Computed values

Ac2HgF8 (space group No. 12) by r2SCAN -> electric field gradient (EFG) Vzz at actinium nuclei 10.8 ×10²¹ V/m²
CsIn2CrCl6 (space group No. 31) by r²SCAN+U+rVV10 -> electric field gradient (EFG) Vzz at cesium nuclei 8.73 ×10²¹ V/m², cesium electric field gradient (EFG) asymmetry parameter 0.26, Cs NQCC (absolute value) 0.724 MHz, highest Cs NQR frequency 0.154 MHz, electric field gradient (EFG) Vzz at indium nuclei 3.48 ×10²¹ V/m², indium electric field gradient (EFG) asymmetry parameter 0.51
BiAm3Sn4O14 (space group No. 166) by r2SCAN -> electric field gradient (EFG) Vzz at bismuth nuclei -19.9 ×10²¹ V/m², bismuth electric field gradient (EFG) asymmetry parameter 0.00, Bi NQCC (absolute value) 203 MHz, highest Bi NQR frequency 33.8 MHz
CaRhAsF (space group No. 129) by r2SCAN -> electric field gradient (EFG) Vzz at calcium nuclei 0.43 ×10²¹ V/m², calcium electric field gradient (EFG) asymmetry parameter 0.00, Ca NQCC (absolute value) 0.420 MHz, highest Ca NQR frequency 0.090 MHz, electric field gradient (EFG) Vzz at rhodium nuclei 2.85 ×10²¹ V/m², rhodium electric field gradient (EFG) asymmetry parameter 0.00